{"formula": "AgBiO2", "sg": "R-3m", "xc": "MACE-MPA-0 (machine-learned potential)", "volume of the conventional unit cell (hexagonal axes, 12 atoms) [Å³]": 227.0, "volume per atom [Å³]": 18.92}
{"formula": "HfNbTiN3", "sg": "P312", "xc": "HSE06", "volume of the conventional unit cell [Å³]": 130.1, "number of formula units Z": 2}
{"formula": "In2RhIr", "sg": "P4/mmm, #123", "xc": "TM", "volume of the conventional unit cell (4 atoms) [Å³]": 65.93, "volume per atom [Å³]": 16.48}
{"formula": "Mo2RuNb", "sg": "P4/mmm, #123", "xc": "PBEsol", "volume of the conventional unit cell (4 atoms) [Å³]": 61.35}
{"formula": "GaCuNi", "sg": "Amm2, #38", "xc": "HSE12s", "volume of the conventional unit cell [Å³]": 171.4, "number of atoms in the cell": 12}
{"formula": "TcHg6Ag16NaSi8O32", "sg": "C2, #5", "xc": "r2SCAN", "volume of the conventional unit cell (128 atoms) [Å³]": 1819, "volume per atom [Å³]": 14.21}
{"formula": "ZrWSn2Se3S5", "sg": "P1", "xc": "r2SCAN+D3(BJ)-ATM", "volume of the conventional unit cell (Z = 1) [Å³]": 292.5, "volume per atom [Å³]": 24.38}
{"formula": "LaSr2N2", "sg": "P-3m1, #164", "xc": "r2SCAN", "volume of the conventional unit cell [Å³]": 125.5, "number of atoms in the cell": 5}
{"formula": "TiRuAl2", "sg": "F-43m", "xc": "r2SCAN", "volume of the conventional unit cell [Å³]": 228.9, "number of formula units Z": 4}
{"formula": "BaSnWO6", "sg": "P312", "xc": "MACE-MPA-0 (machine-learned potential)", "volume of the conventional unit cell [Å³]": 148.9, "number of formula units Z": 1}
{"formula": "IrV3TiZr", "sg": "R3m, #160", "xc": "r2SCAN", "volume of the conventional unit cell (hexagonal axes) [Å³]": 282.6, "number of formula units Z": 3}
{"formula": "TiWRu3CoNi2", "sg": "P-4m2", "xc": "PBEsol", "volume of the conventional unit cell (8 atoms) [Å³]": 100.8}
{"formula": "AlZr2Sb2", "sg": "P-4c2, #116", "xc": "r2SCAN+rVV10", "volume of the conventional unit cell (Z = 4) [Å³]": 481.4}
{"formula": "GaZn4Ba5", "sg": "P4/mmm, #123", "xc": "PET-MAD-S 1.6 (machine-learned potential)", "volume of the conventional unit cell [Å³]": 337.2, "number of atoms in the cell": 10}
{"formula": "OsSe2 (osmium diselenide)", "sg": "Pa-3, #205", "xc": "PBEsol", "volume of the conventional unit cell [Å³]": 209.9, "number of atoms in the cell": 12, "volume per atom [Å³]": 17.49}
{"formula": "RuLi", "sg": "P-6m2, #187", "xc": "SevenNet-l3i5 (machine-learned potential)", "volume of the conventional unit cell [Å³]": 28.22, "number of formula units Z": 1}